Computed values

We ran DFT (r2SCAN) on Pd3Cu2Al (space group Cmmm) and found that its field gradient Vzz (Al) is 0.05 ×10²¹ V/m², its field gradient's asymmetry (Al) is 0.78, its quadrupole coupling size (Al) is 0.173 MHz and its highest NQR line (Al) is 0.048 MHz.
When trigonal SnNa2GeP2 (space group P3m1, no. 156) is calculated with r2SCAN+rVV10, the field gradient Vzz (Sn) is -17.0 ×10²¹ V/m², the field gradient's asymmetry (Sn) is 0.00, the field gradient Vzz (Ge) is -10.7 ×10²¹ V/m², the field gradient's asymmetry (Ge) is 0.00, the quadrupole coupling size (Ge) is 50.6 MHz and the highest NQR line (Ge) is 8.43 MHz.
When orthorhombic Ga3Pd (space group Cmcm, no. 63) is calculated with DFT (r2SCAN), the field gradient Vzz (Pd) is 3.25 ×10²¹ V/m², the field gradient's asymmetry (Pd) is 0.24, the quadrupole coupling size (Pd) is 51.8 MHz and the highest NQR line (Pd) is 15.4 MHz.
When trigonal W2Tl3NaO8 (space group P-3m1, no. 164) is calculated with DFT (r2SCAN), the field gradient Vzz (Na) is -0.75 ×10²¹ V/m², the field gradient's asymmetry (Na) is 0.00, the quadrupole coupling size (Na) is 1.88 MHz, the highest NQR line (Na) is 0.941 MHz, the field gradient Vzz (W) is -3.06 ×10²¹ V/m² and the field gradient's asymmetry (W) is 0.00.